First-principles data

TiAlN2(001) [rock salt (100)] grown on Ca4Sb2O(001) was studied in r2SCAN+rVV10 (remark: this method failed a lab check: work of separation), where its ideal work of separation (W_sep) equals 0.85 J/m2. Within DFT (PBEsol), a neutral Ga antisite on the Zr site (9-fold site) in monoclinic Zr2Cu2Ga3 intermetallic [P2_1/m, monoclinic] (28-atom cell, from the pure elements) is found to have an E_f of 2.8 eV. monoclinic Rb2LiIrI2Br4 [C2/m, monoclinic] was studied in DFT (r2SCAN), where its ε(0) equals 8. Within r2SCAN+rVV10 with HSE06 band edges, a CaI2(0001)/MgB4(100) junction is found to have a band offset VBM(CaI2) − VBM(MgB4) of -4.11 eV and a band offset CBM(CaI2) − CBM(MgB4) of -0.507 eV. SrAg2Ta2O7 [Immm] was studied in DFT (r2SCAN), where its Ag 4d orbital occupancy per atom equals 9.9, its silver 4d band centre (filled states only, valence band top at zero) equals -1.96 eV, its Ta 5d orbital occupancy per atom equals 2.3, its tantalum 5d band centre (filled states only, valence band top at zero) equals -4.11 eV, its O 2p orbital occupancy per atom equals 5.0 and its oxygen 2p band centre (filled states only, valence band top at zero) equals -2.73 eV. orthorhombic CaMg2Ti2O7 (calcium magnesium titanium oxide) [Imm2, orthorhombic] was studied in r2SCAN shifted to the HSE06 gap, where its direct-transition absorption onset at α = 1 × 10⁴ cm⁻¹ equals 4.89 eV, its calculated onset energy in excess of the band gap Eg equals 0.94 eV, its direct-transition absorption onset at α = 10 × 10⁴ cm⁻¹ equals 4.99 eV, its linear absorption coefficient (direct transitions, 589 nm) equals 0.00 per μm and its ideal solar conversion efficiency of a 0.5 micron thick PV cell without phonon-assisted absorption equals 0.0 %. Within hybrid DFT (HSE06), orthorhombic CuZrTiS4 (copper zirconium titanium sulfide) [Imma, orthorhombic] is found to have a maximum magnitude of the atomic-sphere moment μ(Ti) of 0.76 Bohr magnetons. Within DFT (r2SCAN), Ga substituting for Si in a sheet of SiTe (1 in 18) (remark: doubtful) is found to have a work function φ of 4.5 eV. orthorhombic CuPtO2 (copper platinum oxide) [Pmna, orthorhombic] was studied in Meep, on r2SCAN+U with the gap of HSE06, where its extinction ratio of the wire-grid polariser at a wavelength of 248 nm equals 24.7 dB and its wire grid polarizer transmission (248 nm) equals 45 %. Within r2SCAN+U, FeVO4 [Cmcm] (at 600 K) is found to have a median phonon MFP for thermal transport of 16 nm, a median group velocity of heat-carrying phonons of 3.4 km s⁻¹ and a median lifetime of heat-carrying phonons of 4.0 ps. orthorhombic AgGaSiO5 [Pnnm, orthorhombic] was studied in DFT (r2SCAN), where its calculated Eg (direct) equals 0.91 eV. trigonal AgPt2Se3 (silver platinum selenide) [P-3m1, trigonal] was studied in r2SCAN+rVV10, where its net spin moment equals 0.0 μB per atom. F on Te's site in CdZnTe2 [P-4m2] was studied in r2SCAN+rVV10 with HSE06 band edges, where its zero-phonon line for electron capture in charge state 0 equals 1.13 eV, its mean phonon energy of the q → q − 1 electron-capture transition with q = 0 equals 13 meV and its classical ΔEb for nonradiative electron capture at charge 0 equals 0.00 eV. a BeAl2O4(101)/WSe2(0001) junction was studied in r2SCAN+rVV10 with HSE06 band edges, where its band offset VBM(BeAl2O4) − VBM(WSe2) equals -2.73 eV and its band offset CBM(BeAl2O4) − CBM(WSe2) equals 4.26 eV. Ti2Au2CuZnAl2 [P-4m2] was studied in hybrid DFT (HSE06), where its formation energy per atom equals -0.3 eV atom⁻¹. cubic Sc4TiTe3 (scandium titanium telluride) [Pm-3m, cubic] was studied in r2SCAN+SOC, where its calculated band gap equals 0.0 eV. Within r2SCAN + SOC, free carriers (electrons) in triclinic Ag5AsSe4 [P1, triclinic] (remark: The undoped crystal's own electrons and holes change the coefficient by 10 μV/K or more up to 10¹⁸ per cm³ at 900 K, and the second set's often at heavier doping and lower temperature too. Those values hang on the gap, and on giving electrons and holes the same relaxation time. r2SCAN usually makes a gap too narrow. HSE06 gives these bands a gap of 1.52 eV) is found to have a 300 K Seebeck coefficient when doped to 1e+18 carriers per cubic centimeter of -456 μV K⁻¹, a 300 K Seebeck coefficient when doped to 1e+19 carriers per cubic centimeter of -263 μV K⁻¹, a 300 K Seebeck coefficient when doped to 1e+20 carriers per cubic centimeter of -105 μV K⁻¹ and a 300 K Seebeck coefficient when doped to 1e+21 carriers per cubic centimeter of -53 μV K⁻¹. Within r2SCAN+D4, monoclinic SbTeSe4 [P2/m, monoclinic] is found to have a net spin moment of 0.0 μB per atom. Within r2SCAN shifted to the HSE06 gap, orthorhombic Cs3AgSi4 (cesium silver silicide) [Pmmn, orthorhombic] is found to have a calculated onset energy in excess of the band gap Eg of 0.15 eV and an ideal solar conversion efficiency of a 0.5 micron thick PV cell without phonon-assisted absorption of 23.8 %. Within DFT (r2SCAN), tetragonal ScZr2AlN (scandium zirconium aluminum nitride) [P4/mmm, tetragonal] is found to have an electric field gradient Vzz at Sc of -7.42 ×10²¹ V/m², an asymmetry parameter of the electric field gradient at Sc of 0.00, an absolute value of the nuclear quadrupole coupling constant of scandium of 39.5 MHz, a maximum scandium nuclear quadrupole resonance (NQR) frequency of 8.46 MHz, an electric field gradient Vzz at Zr of -16.9 ×10²¹ V/m² and an asymmetry parameter of the electric field gradient at Zr of 0.39. Within r2SCAN+rVV10, monoclinic CeSb3S6 [P2_1/m, monoclinic] is found to have an effective mass of electrons along the crystallographic b axis of 0.29 m_e, a me* (⊥ ab) of 0.67 m_e and an electron effective mass along [100] of 4.4 m_e. HfTiInN [P-3m1] was studied in DFT (r2SCAN), where its bulk modulus equals 151 GPa. Na5CuF8 [Cmmm] was studied in DFT (r2SCAN), where its effective mass of electrons along the crystallographic b axis equals 43 m_e and its electron effective mass along [100] equals 44 m_e. Within DFT (r2SCAN), Nb6Mo3Ru [P21/m] is found to have a Nb 4d orbital occupancy per atom of 4.2, an occupied Nb 4d band centre relative to EF of -2.17 eV, a Mo 4d orbital occupancy per atom of 5.2, an occupied Mo 4d band centre relative to EF of -2.09 eV, a Ru 4d orbital occupancy per atom of 7.2 and an occupied Ru 4d band centre relative to EF of -2.90 eV. monoclinic RbNa2AlF6 (rubidium sodium aluminum fluoride) [P2_1/c, monoclinic] was studied in DFT (r2SCAN), where its Rb 4p orbital occupancy per atom equals 6.0, its rubidium 4p band centre (filled states only, valence band top at zero) equals -7.11 eV, its Al 3p orbital occupancy per atom equals 0.5, its aluminum 3p band centre (filled states only, valence band top at zero) equals -2.61 eV, its F 2p orbital occupancy per atom equals 5.8 and its fluorine 2p band centre (filled states only, valence band top at zero) equals -1.30 eV. orthorhombic ZnGaON [Pmc2_1, orthorhombic] was studied in r2SCAN shifted to the HSE06 gap, where its refractive index n (λ → ∞) equals 2.13, its ε_inf equals 4.52, its index of refraction at 589 nm equals 2.27, its long-wavelength birefringence equals 0.029, its birefringence (λ = 589 nm) equals 0.065 and its direct-transition absorption onset at α = 1 × 10⁴ cm⁻¹ equals 2.00 eV. Within r2SCAN+rVV10, hexagonal WMoS4 (tungsten molybdenum sulfide) [P-6m2, hexagonal] (at 600 K) is found to have a 100 × F_cubic/F_harmonic at classical thermal displacements of 16, a four-phonon share of heat-carrying phonon scattering in per cent of 9 and a Wigner coherence term as a percentage of total κL of 0.00. Zr5As2Te4 [C2/m] was studied in r2SCAN+rVV10, where its mass per unit volume equals 6.80 g/cc, its signed distance to the hull of all other phases (positive above) equals -7 meV/atom, its crystal binding energy relative to isolated atoms equals 5.37 eV atom⁻¹ and its DOS at the Fermi level equals 0.57 per eV per atom. Within r2SCAN+rVV10, a (110)-oriented surface of γ-CuBr is found to have a surface ionization potential of 5.2 eV. Within r2SCAN + SOC, tetragonal Ti3Fe2Rh intermetallic [P4/mmm, tetragonal] is found to have an orbital magnetic moment of rhodium with spins along c of 0.005 Bohr magnetons. orthorhombic MgPtZn3 intermetallic [Cmcm, orthorhombic] was studied in DFT (r2SCAN), where its mean Bader effective charge QB of Mg equals 1.54 e, its mean Bader effective charge QB of Pt equals -1.50 e and its mean Bader effective charge QB of Zn equals -0.01 e. Within mBEEF, tetragonal ScZrCoZn intermetallic [P4mm, tetragonal] is found to have a calculated band gap of 0.0 eV.